- FeIrP in Amm2: GGA-PBE conventional cell volume (Z = 6) 230.9 Å³, volume per atom 12.83 Å³
- SnO in Cmce: r2SCAN+rVV10 volume of the unit cell (Z = 8) 279.0 Å³, volume per atom 17.44 Å³
- PtLiSi in F-43m: r2SCAN meta-GGA volume of the conventional unit cell 185.6 Å³, number of atoms in the cell 12, volume per atom 15.46 Å³
- TiNiCo6 in Fm-3m: OFR2 (remark: doubtful) unit-cell volume (32 atoms) 346.9 Å³
- MgTe in P42/mnm: revTPSS unit cell volume (8 atoms) 284.8 Å³
- HfNb2MoN4 in Cm: GGA-PBE unit cell volume 172.4 Å³, number of atoms in the cell 16
- Ba2BiCuSe4 in Amm2: r2SCAN+rVV10 unit cell volume (Z = 4) 930.9 Å³
- ZrSn3Te7Se in Pm: rVV10 conventional cell volume 391.4 Å³, number of atoms in the cell 12
- K3H2F in P-3m1: mBEEF cell volume (6 atoms) 132.3 Å³, volume per atom 22.06 Å³
- SrCaCu(PO4)2 in P-1: r2SCAN meta-GGA unit cell volume 325.0 Å³, number of formula units Z 2, volume per atom 12.50 Å³
- AlAsO4 in I-4: GGA-PBEsol cell volume V (Z = 2) 197.5 Å³
- Sr2AuSn in P4/mmm: r2SCAN meta-GGA volume of the unit cell (Z = 1) 122.4 Å³
- Mg5TaO3N3 in P1: r2SCAN meta-GGA unit-cell volume 118.2 Å³, number of atoms in the cell 12, volume per atom 9.850 Å³
- Fe7Pt8Mn in Cmmm: GGA-PBEsol unit cell volume (Z = 2) 431.4 Å³
- cristobalite-type BPO4 in I-4: DFT-LDA unit cell volume 121.7 Å³, number of atoms in the cell 12
- diamond cubic Si: SCC-DFTB (tight binding) cell volume V (8 atoms) 162.7 Å³
- BaAlGaO4 in Cc: HSE06 hybrid DFT unit cell volume 430.1 Å³, number of atoms in the cell 28
- TiBi2RuO6 in R3: MACE-MPA-0 (machine-learned potential) cell volume V (hexagonal axes) 384.8 Å³, number of formula units Z 3
- Mn3Fe3Si2 in R3m: r2SCAN meta-GGA volume of the unit cell (hexagonal axes, Z = 3) 285.8 Å³
- BiSb5Te9 in Cm: PBE+D3(BJ) cell volume V (Z = 2) 954.7 Å³, volume per atom 31.82 Å³
- AlSiS in R-3m: DFT-LDA unit cell volume (hexagonal axes) 375.7 Å³, number of formula units Z 6
- ScPdZn3 in Pm-3m: r2SCAN meta-GGA unit cell volume 240.9 Å³, number of formula units Z 3
- ThSi2-type BaGe2: B3LYP unit-cell volume (12 atoms) 361.2 Å³, volume per atom 30.10 Å³
- cubic CsPbI3: DFT-LDA cell volume (Z = 1) 234.5 Å³
- Ag2Hg in P6/mmm: r2SCAN meta-GGA cell volume (Z = 1) 57.18 Å³
- Ga3PSb2 in Pmm2: PET-OMat-S (machine-learned potential) unit-cell volume (Z = 2) 320.6 Å³
- Ti9GeO20 in C2/m: r2SCAN meta-GGA volume of the conventional unit cell 618.0 Å³, number of atoms in the cell 60, volume per atom 10.30 Å³
- V6Mo3Al2Zn in Immm: BEEF-vdW unit cell volume 344.0 Å³, number of atoms in the cell 24, volume per atom 14.33 Å³
- KLiTaNbO6 in R3: SevenNet-l3i5 (machine-learned potential) volume of the conventional unit cell (hexagonal axes, 30 atoms) 389.4 Å³
- ScRuGa3 in Pm-3m: r2SCAN meta-GGA unit-cell volume 240.5 Å³, number of formula units Z 3
- CsMnBr3 in P63/mmc: BLYP unit cell volume (10 atoms) 379.6 Å³, volume per atom 37.96 Å³
- AgAlS2 in R-3m: GGA-PBEsol unit cell volume (hexagonal axes) 231.1 Å³, number of atoms in the cell 12